DFT results

Mg2LaTaO6 (C2/m, monoclinic)
functional: MACE-MPA-0 (machine-learned potential)
conventional cell volume (20 atoms): 277.3 Å³

bcc Sb
functional: PBE+D3(BJ)
unit cell volume: 51.53 Å³
number of atoms in the cell: 2
volume per atom: 25.76 Å³

ScNbSn (P4/nmm, tetragonal)
functional: rev-vdW-DF2
conventional cell volume (6 atoms): 130.4 Å³

SbSeO (I4/mmm, tetragonal)
functional: mBEEF
cell volume V (12 atoms): 230.3 Å³

Pd2Ni3 (C2/m)
functional: DFT-PBEsol
unit-cell volume (10 atoms): 121.9 Å³

TaRhSn (F-43m)
functional: DFT-r2SCAN
unit cell volume: 233.2 Å³
number of formula units Z: 4
volume per atom: 19.43 Å³

CsSnVO4 (P3m1, trigonal)
functional: DFT-r2SCAN
cell volume (Z = 1): 162.8 Å³

InAl2 (C2/m, monoclinic)
functional: DFT-r2SCAN
cell volume: 116.1 Å³
number of atoms in the cell: 6